First-principles data

Compound & Symmetry & Case & Method & Remark & Result \\
\hline
MgB$_2$C$_2$ & Cmce, orthorhombic & aluminum incorporated on the carbon sublattice (Al$_\text{C}$), 16g site at (0.12, 0.17, 0.22), under growth conditions most favorable to the defect & r2SCAN with HSE06 band edges & further charges may be stable & formation energy with Fermi level at valence band top (charge +3) 2.59 eV; formation energy with Fermi level at valence band top (charge +2) 3.40 eV; formation energy with Fermi level at valence band top (charge +1) 4.49 eV; formation energy with Fermi level at valence band top (charge 0) 6.33 eV \\
Ba$_2$SiSe$_4$ & P2$_1$/m, monoclinic & antisite selenium on the silicon sublattice (Se$_\text{Si}$), growth conditions giving the lowest defect formation energy & r2SCAN+rVV10 with HSE06 band edges & further charges may be stable & formation energy with Fermi level at valence band top (charge +2) 0.37 eV; formation energy with Fermi level at valence band top (charge +1) 0.79 eV; formation energy with Fermi level at valence band top (charge 0) 1.22 eV; formation energy with Fermi level at valence band top (charge -1) 2.98 eV; formation energy with Fermi level at valence band top (charge -2) 4.58 eV; formation energy with Fermi level at valence band top (charge -3) 6.87 eV \\
La$_3$Au$_3$Bi$_4$ & I$\bar{4}$3d, cubic & oxygen incorporated on the bismuth sublattice (O$_\text{Bi}$), growth conditions giving the lowest defect formation energy & r2SCAN+rVV10 with HSE06 band edges & - & formation energy with Fermi level at valence band top (charge +1) 3.15 eV; formation energy with Fermi level at valence band top (charge 0) 3.67 eV; formation energy with Fermi level at valence band top (charge -1) 3.94 eV; formation energy with Fermi level at valence band top (charge -2) 4.53 eV; formation energy with Fermi level at valence band top (charge -3) 5.24 eV \\
Ba$_2$GeO$_4$ & P2$_1$/c, monoclinic & iron incorporated on the germanium sublattice (Fe$_\text{Ge}$), growth conditions giving the lowest defect formation energy & r2SCAN with HSE06 band edges & further charges may be stable & formation energy with Fermi level at valence band top (charge +2) -3.16 eV; formation energy with Fermi level at valence band top (charge +1) -1.96 eV; formation energy with Fermi level at valence band top (charge -1) 2.83 eV; formation energy with Fermi level at valence band top (charge -2) 8.14 eV \\
K2NiF4-type Sr$_2$TiO$_4$ & - & nitrogen incorporated on the oxygen sublattice (N$_\text{O}$), 4c position, (x, y, z) = (0, 0.5, 0), growth chemical potentials minimizing the defect's E$_{form}$ & r2SCAN with HSE06 band edges & further charges may be stable & formation energy with Fermi level at valence band top (charge +3) -2.11 eV; formation energy with Fermi level at valence band top (charge +2) -0.96 eV; formation energy with Fermi level at valence band top (charge +1) 0.55 eV; formation energy with Fermi level at valence band top (charge 0) 1.87 eV; formation energy with Fermi level at valence band top (charge -1) 3.51 eV \\
K2GeSe3 & P-1 & As on Se's site, site 2i at 0.28 0.96 0.47, in the growth that favours it most & r2SCAN+rVV10 with HSE06 band edges & - & formation energy with Fermi level at valence band top (charge +3) 0.80 eV; formation energy with Fermi level at valence band top (charge +1) 0.40 eV; formation energy with Fermi level at valence band top (charge 0) 1.16 eV; formation energy with Fermi level at valence band top (charge -1) 2.54 eV \\
CaSnO$_3$ & R$\bar{3}$, rhombohedral & tin vacancy (V$_\text{Sn}$), growth conditions giving the lowest defect formation energy & r2SCAN with HSE06 band edges & - & formation energy with Fermi level at valence band top (charge +3) 3.82 eV; formation energy with Fermi level at valence band top (charge +1) 5.30 eV; formation energy with Fermi level at valence band top (charge 0) 7.24 eV; formation energy with Fermi level at valence band top (charge -3) 14.67 eV; formation energy with Fermi level at valence band top (charge -4) 18.38 eV \\
Ca$_5$(BO$_3$)$_3$F & Cm, monoclinic & fluorine self-interstitial (F$_\text{i}$), growth conditions giving the lowest defect formation energy & r2SCAN with HSE06 band edges & further charges may be stable & formation energy with Fermi level at valence band top (charge 0) 1.99 eV; formation energy with Fermi level at valence band top (charge -1) 3.59 eV \\
Lu$_5$GaS$_9$ & P$\bar{1}$, triclinic & gallium vacancy (V$_\text{Ga}$), growth conditions giving the lowest defect formation energy & r2SCAN with HSE06 band edges & further charges may be stable & formation energy with Fermi level at valence band top (charge +3) 0.74 eV; formation energy with Fermi level at valence band top (charge +2) 0.83 eV; formation energy with Fermi level at valence band top (charge +1) 1.34 eV; formation energy with Fermi level at valence band top (charge 0) 2.69 eV; formation energy with Fermi level at valence band top (charge -1) 3.87 eV; formation energy with Fermi level at valence band top (charge -2) 5.80 eV \\
Mg$_2$VN$_3$ & Cmc2$_1$, orthorhombic & magnesium vacancy (Vac$_\text{Mg}$), growth conditions giving the lowest defect formation energy & r2SCAN with HSE06 band edges & - & formation energy with Fermi level at valence band top (charge +3) 3.15 eV; formation energy with Fermi level at valence band top (charge 0) 6.21 eV; formation energy with Fermi level at valence band top (charge -1) 6.43 eV; formation energy with Fermi level at valence band top (charge -2) 7.52 eV \\
CaCdSn$_2$Se$_4$ & P2/m, monoclinic & hydrogen interstitial defect (H$_\text{i}$), growth conditions giving the lowest defect formation energy & r2SCAN+rVV10 with HSE06 band edges & - & formation energy with Fermi level at valence band top (charge +1) 1.57 eV; formation energy with Fermi level at valence band top (charge -1) 1.91 eV \\
AgCoO$_2$ & P6$_3$/mmc, hexagonal & nitrogen incorporated on the oxygen sublattice (N$_\text{O}$), 4f position, fractional coordinates 1/3, 2/3, 0.16, growth conditions that best promote this defect & r2SCAN with HSE06 band edges & - & formation energy with Fermi level at valence band top (charge -1) 4.64 eV \\